Calculated properties

AgInAl2Te5 in P1 by HSE06 => volume 32.9 Å³ per atom